First-principles data

| formula | space group | method | remark | result |
|---|---|---|---|---|
| Hf3 In3 Rh2 | P-62m | r2SCAN | - | unit cell volume 156.7 Å³; number of atoms in the cell 8 |
| Ca2 Mn1 P2 | Cm | PBE | - | unit cell volume (Z = 10) 1097 Å³ |
| digallium tritelluride | Cc | r2SCAN+rVV10 | - | unit cell volume 623.4 Å³; number of formula units Z 4 |
| Cd1 Li2 Se2 Si1 Te2 | C2 | SevenNet-0 (machine-learned potential) | - | unit cell volume (Z = 2) 440.6 Å³ |
| Co1 Ni1 Si1 | F-43m | LDA | doubtful | unit cell volume 143.7 Å³; number of atoms in the cell 12; volume per atom 11.98 Å³ |
| Ag2 S2 Se1 Si1 Te1 Zn1 | P1 | r2SCAN | - | unit cell volume 188.1 Å³; number of atoms in the cell 8 |
| cubic perovskite BaNbO<sub>3</sub> | Pm-3m | r2SCAN | - | unit cell volume (Z = 1) 68.88 Å³ |
| Ta5 W3 | Im-3m | HSE06 | - | unit cell volume (Z = 2) 273.3 Å³ |
| titanium(IV) chloride | I-42m | PET-OMAD-S+D3(BJ) (machine-learned potential) | - | unit cell volume (Z = 2) 270.1 Å³ |
| Ba4 Nb1 S8 Sb1 | C2/m | SevenNet-l3i5 (machine-learned potential) | - | unit cell volume (28 atoms) 799.7 Å³ |
| As2 B3 Ga1 N2 | Pmm2 | r2SCAN+D3(BJ) | - | unit cell volume 115.9 Å³; number of atoms in the cell 8 |
| PdF4 | I41md | LDA | - | unit cell volume (20 atoms) 231.8 Å³ |
| Ag1 Ge1 Sc1 | P-62m | PET-OMat-S (machine-learned potential) | - | unit cell volume 168.5 Å³; number of formula units Z 3 |
| Ag2 Ca1 Se2 | I4/mmm | HSE06 | - | unit cell volume 225.2 Å³; number of formula units Z 2 |
| Ba6 Ge3 Pb1 Sn2 | C2 | HISS | - | unit cell volume (24 atoms) 879.5 Å³ |
| Na2NiFeO4 | P2/m | r2SCAN+U | - | unit cell volume 82.24 Å³; number of atoms in the cell 8 |
| Al1 In2 N3 | P3m1 | PBEsol | - | unit cell volume (Z = 1) 82.60 Å³ |
| Ge1 Ir1 Ru1 Si1 | P4mm | PBE | - | unit cell volume 55.38 Å³; number of formula units Z 1 |
| ordered CuS<sub>0.8</sub>Te<sub>0.2</sub> | R3m | HSE06 | - | unit cell volume (hexagonal axes, 30 atoms) 562.1 Å³ |
| Pb1 S2 Tl2 | P-3m1 | r2SCAN+rVV10 | - | unit cell volume (Z = 1) 143.0 Å³ |
| C3 Nb3 Ta1 | R3m | PBE | - | unit cell volume (hexagonal axes, Z = 3) 262.5 Å³ |
| Cl9 Cs3 Th2 | P6<sub>3</sub>/mmc | r2SCAN+rVV10 | - | unit cell volume (Z = 2) 932.7 Å³ |
| Sn6STe5 | P-3m1 | MACE-MPA-0 (machine-learned potential) | - | unit cell volume (12 atoms) 375.9 Å³ |
| W4Mo2Ir3Ag3 | Pm | rSCAN | - | unit cell volume 184.1 Å³; number of atoms in the cell 12 |
| Bi2 Ce1 Co1 Ni1 | P4/nmm | PBEsol | - | unit cell volume 204.4 Å³; number of formula units Z 2 |
| Cd2 Hg1 S2 Te1 | I-4m2 | r2SCAN | - | unit cell volume 343.5 Å³; number of formula units Z 2; volume per atom 28.63 Å³ |
| ordered Sc<sub>0.5</sub>Al<sub>0.5</sub>N | P3m1 | PBE | - | unit cell volume (4 atoms) 50.19 Å³; volume per atom 12.55 Å³ |
| Co2 La2 O5 | Pnma | r2SCAN+U | - | unit cell volume (Z = 4) 498.2 Å³ |
| C2 Mo1 N2 Zr3 | P-6m2 | rev-vdW-DF2 | - | unit cell volume (8 atoms) 93.43 Å³ |
| Mg3 Sr1 Te4 | P3m1 | r2SCAN | - | unit cell volume 282.2 Å³; number of atoms in the cell 8 |
| CoF2 | P42/mnm | r2SCAN | - | unit cell volume 69.13 Å³; number of formula units Z 2 |
| Al2 Ca1 Li2 Mg4 N6 | P-1 | r2SCAN | - | unit cell volume 170.2 Å³; number of formula units Z 1; volume per atom 11.35 Å³ |